DFT (PBE) gives In3AlAs4 (Pmm2) a volume of the conventional unit cell of 223.6 Å³, a number of atoms in the cell of 8 and a volume per atom of 27.95 Å³.